Simulation summary

As1 La1 S1 (No. 62) by r²SCAN => elastic constant (C11) 137 GPa, elastic constant (C12) 35.7 GPa, elastic constant (C13) 41.9 GPa, elastic constant (C22) 155 GPa, elastic constant (C23) 52.1 GPa, elastic constant (C33) 134 GPa
Cr1 F6 Sb1 (No. 148) by GGA-PBEsol => lowest optical phonon at the zone centre (negative if imaginary) 91.02 cm⁻¹
Ni6 Sb1 Se2 (No. 107) by r²SCAN => magnetisation 0.081 T, spin polarisation at Fermi level 16 %
ordered ScHf0.5Zr0.5 (No. 25) by r²SCAN => calculated band gap with spin-orbit coupling 0.00 eV
Pnma CaSc2O4(100) on Pmc21 InGaN2(010) [wurtzite (10-10)] by r2SCAN+rVV10 with HSE06 band edges => valence offset (film less substrate) -0.72 eV, conduction offset (film less substrate) 2.88 eV
β-ytterbium orthoborate, 600 K by r²SCAN => frequency below which heat is carried (50%) 61 cm-1, frequency below which heat is carried (90%) 173 cm-1
Ga0.6875Al0.3125N/AlN heterostructure, coherently strained to (10−10)-oriented AlN by HSE06 + SOC => electron barrier from the first layer into the second 0.919 eV, calculated first layer's gap 4.09 eV, calculated second layer's gap 5.64 eV
Zr2TiAl3 (P63/mmc) by HSE03 => density of states within about 0.4 eV of the Fermi level 0.727 states/eV per atom
anti-Ruddlesden-Popper Ca4Sb2O (I4/mmm) by r2SCAN and r2SCAN+rVV10 => highest polar longitudinal frequency 399 cm-1
NbNiPt (Pma2), on the lattice of NbCuNi by HISS => density of states within about 0.4 eV of the Fermi level 0.769 states/eV per atom
Ta1 Te6 Zr2 (No. 12) by r²SCAN => formation energy -0.82 eV/atom
O5 Sn2 W1 (No. 14) by r2SCAN+rVV10 => density 6.36 g/cm³, energy above competing phases 29 meV/atom, cohesive energy 5.59 eV/atom